Computed values

1. Mn$_6$RhPt [No. 123]: DFT (r2SCAN) hull distance 14 meV per atom, E$_{coh}$ 4.20 eV atom⁻¹, DOS at the Fermi level 0.38 per eV per atom, Sommerfeld parameter γ from the bare DOS at E$_F$ 7.28 mJ/(mol K²), density 9.18 g/cm3, heat of formation with spin-orbit effects included -0.388 eV atom⁻¹
2. Li3Pa2USe6 [C2/m]: DFT (r2SCAN) hull distance 29 meV per atom, E$_{coh}$ 4.70 eV atom⁻¹, DOS at the Fermi level 0.38 per eV per atom, Sommerfeld parameter γ from the bare DOS at E$_F$ 10.8 mJ/(mol K²), density 6.96 g/cm3, heat of formation with spin-orbit effects included -1.516 eV atom⁻¹
3. Sc6Sb2TeSe3 [C2/m]: DFT (r2SCAN) hull distance 45 meV per atom, E$_{coh}$ 4.75 eV atom⁻¹, DOS at the Fermi level 0.49 per eV per atom, Sommerfeld parameter γ from the bare DOS at E$_F$ 13.7 mJ/(mol K²), density 5.32 g/cm3, heat of formation with spin-orbit effects included -1.486 eV atom⁻¹
4. Ca$_2$Cu$_4$InSn$_3$ [No. 115]: DFT (r2SCAN) hull distance 28 meV per atom, E$_{coh}$ 3.51 eV atom⁻¹, DOS at the Fermi level 0.37 per eV per atom, Sommerfeld parameter γ from the bare DOS at E$_F$ 8.7 mJ/(mol K²), density 6.42 g/cm3, heat of formation with spin-orbit effects included -0.315 eV atom⁻¹
5. CdZn2O3 [Cmc21]: a learned potential, harmonic, on a structure that the potential relaxed and DFT didn't ω$_{upper}$/ω$_{lower}$ of the lowest phonon gap (MLIP, 1 if none) 1.33, zero-point vibrational energy (ZPVE) from a machine-learning interatomic potential 57.7 meV per atom, S$_{vib}$ (298 K, MLIP) 139.8 J/(mol K)
6. Rh$_6$NiAl$_5$ [No. 65]: PBEsol+DMFT Sommerfeld coefficient 22.28 mJ/(mol K²)
7. W$_2$MoGeC$_4$ [No. 156], on the lattice of W2MoSiC4: PBEsol+DMFT Sommerfeld coefficient 9.088 mJ/(mol K²)
8. ordered ZnGa$_{0.5}$Al$_{4.5}$ [No. 123]: DFT (r2SCAN) hull distance 46 meV per atom, E$_{coh}$ 3.13 eV atom⁻¹, DOS at the Fermi level 0.32 per eV per atom, Sommerfeld parameter γ from the bare DOS at E$_F$ 4.56 mJ/(mol K²), density 3.89 g/cm3
9. LaY$_2$PuS$_4$ [No. 10]: DFT (r2SCAN) hull distance 5 meV per atom, E$_{coh}$ 5.70 eV atom⁻¹, DOS at the Fermi level 0.58 per eV per atom, Sommerfeld parameter γ from the bare DOS at E$_F$ 10.96 mJ/(mol K²), density 6.33 g/cm3, heat of formation with spin-orbit effects included -2.278 eV atom⁻¹
10. CoPtIr$_2$Ge$_2$Si$_6$ [No. 6]: PBEsol+DMFT Sommerfeld coefficient 8.28 mJ/(mol K²)
11. Y$_6$Sb$_2$AsTe$_3$ [No. 12]: r2SCAN+rVV10 hull distance 10 meV per atom, E$_{coh}$ 5.12 eV atom⁻¹, DOS at the Fermi level 0.34 per eV per atom, Sommerfeld parameter γ from the bare DOS at E$_F$ 9.6 mJ/(mol K²), density 6.00 g/cm3, heat of formation with spin-orbit effects included -1.600 eV atom⁻¹
12. ZrTiAs [No. 139]: PBEsol+DMFT Sommerfeld coefficient 4.347 mJ/(mol K²)
13. Rh5Sn7 [I4mm]: DFT (r2SCAN) hull distance 0.0 meV per atom, E$_{coh}$ 4.62 eV atom⁻¹, DOS at the Fermi level 0.35 per eV per atom, Sommerfeld parameter γ from the bare DOS at E$_F$ 10.0 mJ/(mol K²), density 9.46 g/cm3, heat of formation with spin-orbit effects included -0.448 eV atom⁻¹
14. CaMg$_4$Pd$_{15}$ [No. 123]: DFT (r2SCAN) hull distance 20 meV per atom, E$_{coh}$ 3.99 eV atom⁻¹, DOS at the Fermi level 0.88 per eV per atom, Sommerfeld parameter γ from the bare DOS at E$_F$ 41.2 mJ/(mol K²), density 9.24 g/cm3
15. (100) CoPtCu surface [No. 107], 4.0 Å film: PBEsol+DMFT Sommerfeld coefficient 93.42 mJ/(mol K²)
16. Am$_4$Pd$_3$Au [No. 25]: DFT (r2SCAN) E$_{coh}$ 3.80 eV atom⁻¹, DOS at the Fermi level 0.61 per eV per atom, Sommerfeld parameter γ from the bare DOS at E$_F$ 11.52 mJ/(mol K²), density 12.57 g/cm3, heat of formation with spin-orbit effects included -0.709 eV atom⁻¹